With r²SCAN, we obtain for Mn4TiS8 in R-3m an electric field gradient (EFG) Vzz at titanium nuclei of -1.65 ×10²¹ V/m², an EFG asymmetry parameter η at the Ti site of 0.00, a Ti NQCC (absolute value) of 9.86 MHz and a highest pure quadrupole resonance frequency of titanium of 2.11 MHz.
With r²SCAN+rVV10, we obtain for tetragonal Zn2AuGaTe4 in I-42m (calculated at 300 K) a median free path of the heat carriers of 20 nm, a median vg (heat carriers) of 1.5 km s⁻¹ and a median τph (heat carriers) of 16 ps.